| Formula | Space group | Method | CIELAB lightness | a* (CIELAB colour) | b* coordinate in CIELAB colour space | C* (CIELAB color) |
|---|---|---|---|---|---|---|
| TiPd2Cu2 | C2/m | DFT-r2SCAN | 79 | 0.00 | -1 | 1 |
| Ti-Ir-Pd-Ga compound TiIrPdGa | I-4m2 | DFT-r2SCAN | 77 | 1 | -4 | 4 |
| Sr-Pt-Zn compound Sr2Pt3Zn5 | Ibam | DFT-r2SCAN | 83 | -2 | 9 | 9 |
| Zn5Al | P4/mmm | DFT-r2SCAN | 93 | 6 | 3 | 6 |
| ordered Sr0.2Ca0.8Mg | P4/mmm | DFT-r2SCAN | 82 | -3 | 1 | 3 |
| Sc-V-Fe compound ScVFe | Imma | DFT-r2SCAN | 80 | 0.00 | 7 | 7 |
| GaCr4S8 (gallium chromium sulfide) | F-43m | DFT-r2SCAN | 63 | -3 | 0.00 | 3 |
| Al2SbO6 | P42/mnm | DFT-r2SCAN | 27 | 9 | 0.00 | 9 |
| Ti4Al2CN | P-3m1 | DFT-r2SCAN | 74 | -2 | -2 | 3 |
| HfTiNbPd | P4mm | DFT-r2SCAN | 82 | -1 | 9 | 9 |
| V-Au compound V2Au3 | P4/nmm | DFT-r2SCAN | 75 | -1 | -2 | 2 |
| CaScNi2As2 (calcium scandium nickel arsenide) | P63/mmc | DFT-r2SCAN | 70 | 1 | -3 | 3 |
| Rh-Zn compound Rh3Zn2 | P4/mmm | DFT-r2SCAN | 84 | -2 | 4 | 4 |
| La-Cu-Zn compound La2Cu2Zn | C2/c | DFT-r2SCAN | 85 | -3 | 9 | 9 |
| CaZrTaIr2 | I-4m2 | DFT-r2SCAN | 69 | 5 | 0.00 | 5 |
| CaY4S6 (calcium yttrium sulfide) | Cmcm | DFT-r2SCAN | 44 | 20 | 2 | 20 |
| La-Ni-Rh compound La2NiRh2 | Cmce | DFT-r2SCAN | 78 | 2 | 0.00 | 2 |
| Ti2RhAl | I4/mmm | DFT-r2SCAN | 76 | 0.00 | -1 | 1 |
| HfTaB4 | Immm | DFT-r2SCAN | 79 | 1 | 12 | 12 |
| Ba-Pd-Ga compound Ba2Pd2Ga | R-3m | r2SCAN+rVV10 | 70 | 0.00 | -1 | 1 |
| Y-Rh-Pt compound Y3RhPt2 | Cmmm | DFT-r2SCAN | 75 | 0.00 | 11 | 11 |
| VCr2Mn | I4/mmm | DFT-r2SCAN | 80 | -2 | 4 | 4 |
| Y3Pt2Ge3 (yttrium platinum germanide) | Cmcm | DFT-r2SCAN | 73 | 3 | 2 | 3 |
| RbNi2F6 (rubidium nickel fluoride) | Fd-3m | r2SCAN+U | 15 | -3 | -15 | 16 |